First-principles data

[r2SCAN+SOC] germanium(II) telluride (Pnma) (remark: The undoped crystal's own electrons and holes change the coefficient by 10 μV/K or more up to 10¹⁹ per cm³ at 600 K and up to 10²⁰ at 900 K, and the second set's often at heavier doping and lower temperature too. Those values, of which some even have their sign reversed, hang on the gap, and on giving electrons and holes the same relaxation time. r2SCAN usually makes a gap too narrow. HSE06 gives these bands a gap of 0.48 eV): ratio of c-axis electrical conductivity to relaxation time at 300 K without doping = 0.012 ×10¹⁸ per Ω m s, ratio of c-axis electrical conductivity to relaxation time at 600 K without doping = 0.42 ×10¹⁸ per Ω m s, ratio of c-axis electrical conductivity to relaxation time at 900 K without doping = 1.6 ×10¹⁸ per Ω m s
[r2SCAN] InAgYGd (F-43m): ⟨V_Bader⟩(Gd) = 20.6 Å3, ⟨V_Bader⟩(Y) = 18.0 Å3, ⟨V_Bader⟩(Ag) = 29.3 Å3, ⟨V_Bader⟩(In) = 35.2 Å3
[r2SCAN] Ti2LiN3 (Immm): ⟨V_Bader⟩(Li) = 2.8 Å3, ⟨V_Bader⟩(Ti) = 7.2 Å3, ⟨V_Bader⟩(N) = 12.8 Å3
[r2SCAN] Y2FeIr3P4 (P-4m2): ⟨V_Bader⟩(Y) = 14.3 Å3, ⟨V_Bader⟩(Fe) = 12.3 Å3, ⟨V_Bader⟩(Ir) = 19.4 Å3, ⟨V_Bader⟩(P) = 15.1 Å3
[HSE06+SOC] Ge3Se2S (C2/m), p-type conduction: S (900 K, doping 1e+18 cm⁻³) = 95 μV/K, S (900 K, doping 1e+19 cm⁻³) = 174 μV/K, S (900 K, doping 1e+20 cm⁻³) = 124 μV/K
[HSE06] gallium monophosphide, defect pair of Cd replacing Ga and Si replacing Ga (Cd_Ga–Si_Ga): complex binding energy for Fermi energy at the valence band edge (isolated defects minus complex) = 0.39 eV, complex binding energy for Fermi energy at mid-gap (isolated defects minus complex) = 0.39 eV, complex binding energy for Fermi energy at the conduction band edge (isolated defects minus complex) = 0.39 eV, complex binding energy for neutral pair from neutral constituents (isolated defects minus complex) = 2.63 eV
[r2SCAN+rVV10] VTeSe4 (P-1): theoretical bandgap = 0.00 eV
[r2SCAN] AlFeSc (Imma): DOS(EF) = 0.69 per eV per atom
[EAM (force field)] Pt4Ti3 (I4/mmm), same cell size and shape as Ti3Cu4 (remark: doubtful: it relaxed to a cell whose proportions differ from the given one's by over 8%): softest optical mode frequency at q = 0 (negative if unstable) = 66.71 cm^-1
[r2SCAN] RhNa3F7 (Cm): energy above the ground-state hull = 56 meV atom⁻¹, E_coh = 3.77 eV per atom, ρ = 3.42 g/cm3
[r2SCAN] LaSeS (P2_1/c), (10-2) surface plane: surface IP = 5.45 eV
[PBEsol] Ge13C (I-4m2), biaxially strained by -1% in the (001) plane (remark: without LO-TO splitting): top zone-centre optical mode = 458 cm^-1
[r2SCAN+rVV10] AuSrBa (P3m1): layer thickness z_max − z_min from atomic coordinates = 3.33 angstrom, single-layer strain on separation from the parent crystal = 1.1 %, interlayer distance in the bulk crystal = 7.37 angstrom, shortest interatomic distance between layers = 4.70 angstrom
[r2SCAN] Na2CdPtO4 (P2/m): theoretical minimum direct band gap = 1.58 eV, theoretical Eg (with SOC) = 1.19 eV
[r2SCAN+U] Ta4FeNiO12 (Cmmm): c-axis hole mass mh,c = 6.3 m0
[r2SCAN with HSE06 band edges] a-HfO2–Ga3Zr interface (remark: a learned potential made the glass; doubtful): hole barrier height = 4.09 eV
[HSE06] Ti5O8 (P1): ΔHf = -2.95 eV per atom
[r2SCAN+rVV10] NiLa2Sb2 (P6_3/mmc): real part ε1 of the complex permittivity for 633 nm light = 4.4, ε2 at 633 nm = 16
[r2SCAN+SOC] Hg3MgSe4 (I-42m) (remark: The undoped crystal's own electrons and holes change the coefficient by 10 μV/K or more up to 10¹⁹ per cm³ at 600 K and up to 10²⁰ at 900 K, and the second set's often at heavier doping and lower temperature too. Those values, of which some even have their sign reversed, hang on the gap, and on giving electrons and holes the same relaxation time. r2SCAN usually makes a gap too narrow. HSE06 gives these bands a gap of 0.69 eV): thermoelectric power of the undoped crystal at 300 K = -340 μV/K, thermoelectric power of the undoped crystal at 600 K = -172 μV/K, thermoelectric power of the undoped crystal at 900 K = -123 μV/K
[r2SCAN] Zn2Rh3Sb (P-3m1), +1% axial strain in the [11-20] direction: D(E) averaged from about 0.2 eV below to about 0.2 eV above EF = 0.519 states/eV per atom, strain energy = 0.706 meV atom⁻¹, stress along the uniaxial loading direction (positive for tension) = 1.543 GPa
[r2SCAN+SOC] BeMgTe2 (Pmn2_1), p-type conduction: (PF/τ)_max (300 K, abs(S) ≥ 100 μV/K) = 4.0 ×10¹⁰ W/(m K² s)
[r2SCAN] InPt (C2/m), (31-3) surface plane, outermost layer In, subsurface In and Pt5In: mean of the two principal surface stresses (tension positive) = 1.7 N/m
[r2SCAN with HSE06 band edges] Ti2In2O7 (C2/m), Ti vacancy (V_Ti), at the defect's most favorable μ limit (remark: further charges may be stable): E_form at the VBM (q = +3) = 0.99 eV, E_form at the VBM (q = +2) = 2.36 eV, E_form at the VBM (q = +1) = 3.80 eV, E_form at the VBM (q = 0) = 6.02 eV, E_form at the VBM (q = -1) = 8.49 eV
[vdW-DF2] silicon(IV) bromide (I-42m), under 4 GPa: softest optical mode frequency at q = 0 (negative if unstable) = 71.90 cm^-1